UMn2Al10 (Cmcm) was studied in r²SCAN, where its shortest Mn–Al distance equals 2.56 angstrom, its minimum Al–Al interatomic distance equals 2.61 angstrom and its shortest U–Al distance equals 3.13 angstrom.
C$_{8}$H$_{24}$AsGaSi$_{2}$ (P$\bar{1}$) was studied in r2SCAN+rVV10, where its shortest C–H distance equals 1.09 angstrom, its shortest Si–C distance equals 1.87 angstrom, its shortest Ga–C distance equals 1.97 angstrom and its shortest Si–As distance equals 2.35 angstrom.
CeMnSi (P4/nmm) was studied in r²SCAN, where its shortest Mn–Si distance equals 2.56 angstrom and its shortest Ce–Si distance equals 3.09 angstrom.
As$_{4}$CdIn$_{4}$S (R3m) was studied in r2SCAN+rVV10, where its shortest In–S distance equals 2.51 angstrom, its shortest Cd–As distance equals 2.59 angstrom and its shortest In–As distance equals 2.61 angstrom.
MoO$_{4}$Sr (Cmcm) was studied in r²SCAN, where its shortest Mo–O distance equals 1.77 angstrom and its shortest Sr–O distance equals 2.50 angstrom.
Within r²SCAN, FePd9Sn2 (P4/mmm) is found to have a shortest Fe–Pd distance of 2.72 angstrom, a minimum Pd–Pd interatomic distance of 2.72 angstrom and a shortest Pd–Sn distance of 2.81 angstrom.
IrLa$_{3}$Sn$_{3}$ (C2/m) was studied in r²SCAN, where its shortest Ir–Sn distance equals 2.71 angstrom, its minimum Sn–Sn interatomic distance equals 2.97 angstrom, its shortest La–Ir distance equals 3.13 angstrom and its shortest La–Sn distance equals 3.28 angstrom.
Within r²SCAN, Ga$_{3}$NiPt$_{4}$Y$_{2}$ (P$\bar{4}$m2) is found to have a shortest Pt–Ga distance of 2.44 angstrom, a shortest Ni–Pt distance of 2.53 angstrom and a shortest Y–Pt distance of 3.07 angstrom.